At the DFT (r2SCAN) level, Sr2MgGa3Al4 (P-4m2) shows an energy above the convex hull of 42 meV/atom, an atomization energy per atom of 3.17 eV per atom, a D(EF) of 0.21 per eV per atom, a band-structure Sommerfeld coefficient γ_band of 5.0 mJ/(mol K²) and a crystal density of 3.92 g/cm3.

According to r2SCAN+rVV10, Ag2ZnAlSe4 (I-4) has an energy above the convex hull of 71 meV/atom, an atomization energy per atom of 3.34 eV per atom, a D(EF) of 0.76 per eV per atom, a band-structure Sommerfeld coefficient γ_band of 14.40 mJ/(mol K²) and a crystal density of 5.38 g/cm3.

At the DFT (r2SCAN) level, orthorhombic CoHfSc₂ (Pnma) shows an energy above the convex hull of 94 meV/atom, an atomization energy per atom of 4.90 eV per atom, a D(EF) of 0.97 per eV per atom, a band-structure Sommerfeld coefficient γ_band of 9.12 mJ/(mol K²), a crystal density of 6.84 g/cm3 and an energy of formation including the spin-orbit interaction of -0.116 eV per atom.

At the DFT (r2SCAN) level, tetragonal PtPdY₂ (P4/mmm) shows an energy above the convex hull of 52 meV/atom, an atomization energy per atom of 5.60 eV per atom, a D(EF) of 0.54 per eV per atom, a band-structure Sommerfeld coefficient γ_band of 5.08 mJ/(mol K²), a crystal density of 9.38 g/cm3 and an energy of formation including the spin-orbit interaction of -1.077 eV per atom.

According to DFT (r2SCAN), orthorhombic InAu₃Ba (Cmcm) has an energy above the convex hull of 50 meV/atom, an atomization energy per atom of 3.51 eV per atom, a D(EF) of 0.35 per eV per atom, a band-structure Sommerfeld coefficient γ_band of 4.15 mJ/(mol K²), a crystal density of 10.89 g/cm3 and an energy of formation including the spin-orbit interaction of -0.563 eV per atom.

According to DFT (r2SCAN), SrMgPdGa2 (Imm2) has an energy above the convex hull of 77 meV/atom, an atomization energy per atom of 3.23 eV per atom, a D(EF) of 0.51 per eV per atom, a band-structure Sommerfeld coefficient γ_band of 6.05 mJ/(mol K²) and a crystal density of 5.54 g/cm3.

According to DFT (r2SCAN), ScAgAu2Al2 (P-3m1) has an energy above the convex hull of 39 meV/atom, an atomization energy per atom of 4.03 eV per atom, a D(EF) of 0.43 per eV per atom, a band-structure Sommerfeld coefficient γ_band of 6.12 mJ/(mol K²), a crystal density of 9.58 g/cm3 and an energy of formation including the spin-orbit interaction of -0.567 eV per atom.

At the DFT (r2SCAN) level, hexagonal InZn₂ (P6₃/mmc) shows an energy above the convex hull of 76 meV/atom, an atomization energy per atom of 1.71 eV per atom, a D(EF) of 0.32 per eV per atom, a band-structure Sommerfeld coefficient γ_band of 2.25 mJ/(mol K²) and a crystal density of 7.37 g/cm3.

At the DFT (r2SCAN) level, orthorhombic PtCoY₂Si₄ (Amm2) shows an energy above the convex hull of 36 meV/atom, an atomization energy per atom of 5.57 eV per atom, a D(EF) of 0.41 per eV per atom, a band-structure Sommerfeld coefficient γ_band of 7.76 mJ/(mol K²), a crystal density of 6.63 g/cm3 and an energy of formation including the spin-orbit interaction of -0.897 eV per atom.

According to r2SCAN+rVV10, rhombohedral NbTi₃S₈ (R3̄m) has an energy above the convex hull of 22 meV/atom, an atomization energy per atom of 5.27 eV per atom, a D(EF) of 0.38 per eV per atom, a band-structure Sommerfeld coefficient γ_band of 10.7 mJ/(mol K²) and a crystal density of 3.44 g/cm3.

At the DFT (r2SCAN) level, monoclinic Y₆SeS₅ (C2/m) shows an energy above the convex hull of 8 meV/atom, an atomization energy per atom of 5.72 eV per atom, a D(EF) of 0.39 per eV per atom, a band-structure Sommerfeld coefficient γ_band of 11.0 mJ/(mol K²) and a crystal density of 4.95 g/cm3.

According to DFT (r2SCAN), monoclinic AuLa₃C (P2₁/m) has an energy above the convex hull of 53 meV/atom, an atomization energy per atom of 5.02 eV per atom, a D(EF) of 0.88 per eV per atom, a band-structure Sommerfeld coefficient γ_band of 10.40 mJ/(mol K²), a crystal density of 7.54 g/cm3 and an energy of formation including the spin-orbit interaction of -0.456 eV per atom.